{"formula": "BaMg3La2", "sg": "P4/mmm", "xc": "PET-OMat-S (machine-learned potential)", "conventional cell volume [Å³]": 205.5, "number of atoms in the cell": 6}
{"formula": "monoclinic tin platinum telluride (SnPtTe4)", "sg": "C2/m", "xc": "PBE+D3(BJ)", "conventional cell volume [Å³]": 326.7, "number of formula units Z": 2, "volume per atom [Å³]": 27.23}
{"formula": "tetragonal intermetallic ZrScAu2", "sg": "P4mm", "xc": "r²SCAN-L", "conventional cell volume [Å³]": 80.48, "number of formula units Z": 1, "volume per atom [Å³]": 20.12}
{"formula": "tetragonal indium aluminum arsenide (In2AlAs3)", "sg": "I-4m2", "xc": "r²SCAN", "conventional cell volume (12 atoms) [Å³]": 317.5}
{"formula": "Hf2CN4", "sg": "P-3m1", "xc": "vdW-DF", "conventional cell volume [Å³]": 89.66, "number of formula units Z": 1}
{"formula": "WZ indium monoarsenide", "xc": "optB88-vdW", "conventional cell volume (4 atoms) [Å³]": 118.0, "volume per atom [Å³]": 29.50}
{"formula": "eta-AuSn4", "sg": "Ccce", "xc": "optB88-vdW", "conventional cell volume [Å³]": 556.0, "number of atoms in the cell": 20}
{"formula": "tetragonal strontium platinum phosphide (SrPt3P)", "sg": "I4mm", "xc": "BEEF-vdW", "conventional cell volume [Å³]": 191.2, "number of atoms in the cell": 10}
{"formula": "TiV2Cr", "sg": "P4/mmm", "xc": "r²SCAN+rVV10", "conventional cell volume (4 atoms) [Å³]": 54.22}
{"formula": "C7H6FN3O4S2", "sg": "P1", "xc": "PET-OMAD-S+D3(BJ) (machine-learned potential)", "conventional cell volume (23 atoms) [Å³]": 251.1}
{"formula": "cubic cadmium(II) telluride", "xc": "BEEF-vdW", "conventional cell volume (8 atoms) [Å³]": 297.8, "volume per atom [Å³]": 37.23}
{"formula": "rutile-type ZrO2", "sg": "P42/mnm", "xc": "PBEsol", "conventional cell volume [Å³]": 76.40, "number of atoms in the cell": 6}
{"formula": "Cd4SnS4Te", "sg": "R3m", "xc": "AM05", "conventional cell volume (hexagonal axes) [Å³]": 661.0, "number of formula units Z": 3}
{"formula": "tetragonal scandium manganese ruthenium silicide (ScMnRuSi2)", "sg": "I-4m2", "xc": "r²SCAN", "conventional cell volume [Å³]": 153.2, "number of atoms in the cell": 10}
{"formula": "tetragonal intermetallic BaRuGa3", "sg": "I4mm", "xc": "MACE-MPA-0 (machine-learned potential)", "conventional cell volume (Z = 2) [Å³]": 238.2, "volume per atom [Å³]": 23.82}
{"formula": "tetragonal intermetallic Hf2PdPt5", "sg": "I4/mmm", "xc": "r²SCAN", "conventional cell volume [Å³]": 256.4, "number of atoms in the cell": 16}